Computed values

| Compound | Space group | Method | Result |
|---|---|---|---|
| Pd-Au-Ag-In compound Pd₂Au₃AgIn₃ | P6̄2m | r2SCAN | unit-cell volume 163.6 Å³; number of atoms in the cell 9 |
| RbCuCrF6 | I-4m2 | r2SCAN+U | unit-cell volume (Z = 2) 255.4 Å³ |